hafnon (HfSiO₄), chlorine replacing oxygen
functional: r²SCAN with HSE06 band edges
transition level above valence band (+1/-1): 5.03 eV
transition level below conduction band (+1/-1): 2.21 eV

glassy Zr–O (33.3 at.% Zr and 66.7 at.% O), calcium interstitial, mean value for the sites sampled
functional: r²SCAN
remark: the same calculation in HSE06 failed its lab check; a learned potential made the glass
transition level above valence band (+2/+1): 3.48 eV
transition level above valence band (+1/0): 3.71 eV

La₄Al₂O₉ (lanthanum aluminum oxide) (P2₁/c), magnesium replacing aluminum, Wyckoff position 4e at (0.15, 0.19, 0.62)
functional: r²SCAN with HSE06 band edges
remark: further charges may be stable
transition level above valence band (0/-1): 1.20 eV
transition level below conduction band (0/-1): 4.51 eV

KErO2 (R-3m), Co on Er's site
functional: HSE
remark: 4f levels left out
transition level above valence band (-1/-2): 4.82 eV
transition level below conduction band (-1/-2): 0.82 eV

GaN (gallium nitride), scandium replacing gallium adjacent to a missing nitrogen atom
functional: r²SCAN
transition level above valence band (+3/+2): -0.37 eV
transition level above valence band (+2/+1): -0.15 eV
transition level above valence band (+1/0): 2.04 eV
transition level above valence band (0/-1): 2.50 eV

ScSbSe3 (P21/m), F on Se's site, site 2e at 0.09 0.25 0.83
functional: r²SCAN+rVV10 with HSE06 band edges
transition level above valence band (+1/0): 0.43 eV
transition level below conduction band (+1/0): 0.70 eV
transition level above valence band (0/-1): 1.03 eV
transition level below conduction band (0/-1): 0.10 eV

W₂Ag₃Na₃O₆F₆ (R-3), antisite oxygen on the fluorine sublattice
functional: HSE
remark: further charges may be stable
transition level above valence band (0/-1): 0.89 eV
transition level below conduction band (0/-1): 3.13 eV

SnCdAg₂Se₂S₂ (Fmm2), missing cadmium atom
functional: DD-RSH-CAM
remark: further charges may be stable
transition level above valence band (0/-2): 0.58 eV
transition level below conduction band (0/-2): 0.63 eV